| Compound | Space group | Method | Result |
|---|---|---|---|
| Ba₂O₄Zr | Pnma, #62 | r²SCAN+rVV10 | unit-cell volume 535.6 Å³; number of atoms in the cell 28 |
| ClIn₄O₄P | C2/m, #12 | GGA-PBE | volume of the conventional unit cell (Z = 2) 369.1 Å³ |
| CdO₂Sn | P4/nmm, #129 | rev-vdW-DF2 | unit cell volume (8 atoms) 131.6 Å³; volume per atom 16.45 Å³ |
| F₆Pb₂Pd | C2/m, #12 | r²SCAN | unit cell volume 298.6 Å³; number of atoms in the cell 18 |
| Al₆CuLa₂Si₄ | R3̄m, #166 | r²SCAN | unit cell volume (hexagonal axes) 792.1 Å³; number of atoms in the cell 39 |
| O₈TaV₃ | R3̄, #148 | TM | conventional cell volume (hexagonal axes, Z = 3) 346.9 Å³ |
| Mg3IrO6 | R-3 | r²SCAN | unit cell volume (hexagonal axes, 60 atoms) 649.2 Å³; volume per atom 10.82 Å³ |
| RuW₂ | Cmmm, #65 | HSE | unit cell volume 181.4 Å³; number of atoms in the cell 12 |
| SrEuAg2As2 | P-3m1 | r²SCAN | unit-cell volume (Z = 1) 146.0 Å³ |
| Li₅Na₃O₄ | P4̄3m, #215 | LDA | volume of the unit cell 121.3 Å³; number of formula units Z 1 |
| C₅H₅ClIP | P2₁/m, #11 | r²SCAN+D3(BJ) | conventional cell volume (Z = 2) 418.4 Å³ |
| copper | - | LDA | volume of the conventional unit cell 43.75 Å³; number of atoms in the cell 4 |